Calculated properties

MgCd2S3 (space group No. 156) | PBEsol (remark: without LO-TO splitting) | highest Γ-point phonon frequency: 367 1/cm
(Sc0.75In0.25)2Si2O7 (space group No. 12), chemically disordered alloy | HSE06 | gap from the valence-band maximum to the conduction-band edge at zone-boundary k = (0, 1, 0): 6.49 eV
TlGdMo2O8 (space group No. 164) | r2SCAN | electric field gradient (EFG) Vzz at thallium nuclei: -10.6 ×10²¹ V/m² | ηQ(Tl): 0.00 | electric field gradient (EFG) Vzz at gadolinium nuclei: -9.53 ×10²¹ V/m² | ηQ(Gd): 0.00 | Gd quadrupolar coupling magnitude: 293 MHz | highest Gd NQR frequency: 146 MHz
NaCl-type ScSb | r²SCAN + SOC (remark: The undoped crystal's own electrons and holes change the coefficient by 10 μV/K or more up to 10²¹ per cm³ at 300 K, up to 10²¹ at 600 K and up to 10²¹ at 900 K, and the second set's often at heavier doping and lower temperature too. Those values, of which some even have their sign reversed, hang on the overlap, and on giving electrons and holes the same relaxation time. r2SCAN can close a real gap. HSE06 gives these bands no gap) | intrinsic Seebeck coefficient at 300 K with DOS scattering: 0 μV K⁻¹ | intrinsic Seebeck coefficient at 600 K with DOS scattering: 0 μV K⁻¹ | intrinsic Seebeck coefficient at 900 K with DOS scattering: 1 μV K⁻¹
MgSc4PdCu2 (space group No. 166), (11-20) facet, 4.7 Å film | r2SCAN | work function Φ: 3.6 eV
Zr2TiPtS8 (space group No. 10) | HSE06+D3 | mean atomic volume: 21 Å^3/atom
SrGaAlTe4 (space group No. 125) | r²SCAN+rVV10 | Al–Te nearest-neighbor distance: 2.63 Å | Ga–Te nearest-neighbor distance: 2.64 Å | Sr–Te nearest-neighbor distance: 3.49 Å
Cs6K3AlSb4 (space group No. 194), (10-11) facet, terminated by a half layer of K, with a half layer of Sb, a half layer of K and Cs beneath | r²SCAN+rVV10 | change in distance of the outermost K atoms from the slab midplane on relaxation: -0.01 Å
K3Mo(PO4)2 (space group No. 164) | r²SCAN+U | theoretical smallest direct gap: 4.07 eV
BaCuInSe3 (space group Cmcm) | r²SCAN+rVV10 | Cu quadrupolar coupling magnitude: 7.89 MHz | highest Cu NQR frequency: 4.23 MHz | electric field gradient (EFG) Vzz at indium nuclei: 3.36 ×10²¹ V/m² | ηQ(In): 0.53 | In quadrupolar coupling magnitude: 62.6 MHz | highest In NQR frequency: 10.2 MHz
YAgGa2Al2 (space group No. 164) | r2SCAN | average QTAIM charge of Y: 1.57 e | average QTAIM charge of Ag: -0.71 e | average QTAIM charge of Ga: -1.56 e | average QTAIM charge of Al: 1.13 e
Ba2SrS3 (space group No. 164), free carriers (electrons) | HSE06 + SOC | Seebeck coefficient (1e+18 cm⁻³ doping, 900 K): -642 μV K⁻¹ | Seebeck coefficient (1e+19 cm⁻³ doping, 900 K): -444 μV K⁻¹ | Seebeck coefficient (1e+20 cm⁻³ doping, 900 K): -250 μV K⁻¹ | Seebeck coefficient (1e+21 cm⁻³ doping, 900 K): -87 μV K⁻¹
CrSiF6 (space group P-1) | r²SCAN+U | magnetic moment: 0.5 μB per atom
Ca2NiRh4B4 (space group No. 69) | r2SCAN | formation energy: -0.6 eV/atom
TiN(001) on MgTiO3(0001) (ilmenite structure) | r²SCAN+rVV10 | interfacial distance: 2.18 Å
Pd5CuP (space group No. 123) | HSE12s | density of states within about 0.2 eV of the Fermi energy: 0.276 states/eV per atom
SnSbTeSeI (space group No. 150) | r²SCAN+rVV10 | sliding energy barrier: 0.54 meV Å⁻² | sliding energy barrier (higher value if there are two interlayer gaps): 0.62 meV Å⁻²
P42/n Ag4SiO4(110) on R3m InGaZnO4(11-20) | r²SCAN+rVV10 | work of separation per unit area: 1.38 J m⁻² | minimum distance across the interface d_min: 1.92 Å | potential step due to the interface dipole: -0.84 eV
CaYAlGeO6 (space group No. 7) | HSE06 | formation energy: -2.9 eV/atom
D0a TaNi3, (010) facet, terminated by a half layer of Ni, with TaNi beneath | r2SCAN | tensile surface stress τ averaged over in-plane directions: 2.3 N/m
Zr5GaSb2 (space group No. 140) | r2SCAN | N(EF): 0.52 per eV per atom
Ce3Tl (space group No. 221) | r2SCAN | N(EF): 1.91 per eV per atom
Rb2K2CdAs2 (space group R-3m) | r²SCAN+rVV10 | mean atomic volume: 40 Å^3/atom
naldrettite (Pd2Sb) | r2SCAN | G: 41.8 GPa | Young's modulus: 114 GPa | ν: 0.36 | calculated density: 10.5 g/cm3 | bulk modulus (K): 132 GPa | universal anisotropic index: 0.71 [observed: density = 10.694 g/cm³ (naldrettite, calculated from X-ray cell)]